formula & space group & system & method & result \\
\hline
La$_{1.5}$Bi$_{0.5}$Sn$_{2}$O$_{7}$ & Fd$\bar{3}$m, cubic & random-alloy phase & r²SCAN & ⟨d$_{NN}$(La–O)⟩ 2.56 Å; ⟨d$_{NN}$(Bi–O)⟩ 2.58 Å \\
MnIr$_{0.75}$Ga$_{0.25}$ & P4/mmm, tetragonal & random-alloy phase & r²SCAN & ⟨d$_{NN}$(Mn–Ir)⟩ 2.67 Å; ⟨d$_{NN}$(Mn–Ga)⟩ 2.70 Å; average NN distance d(Ir–Ir) 2.76 Å; ⟨d$_{NN}$(Ir–Ga)⟩ 2.69 Å; average NN distance d(Ga–Ga) 2.93 Å \\
Sn$_{0.929}$Hf$_{0.071}$O$_{2}$ & P4$_{2}$/mnm, tetragonal & random-alloy phase & r²SCAN & ⟨d$_{NN}$(Sn–O)⟩ 2.06 Å; ⟨d$_{NN}$(Hf–O)⟩ 2.08 Å \\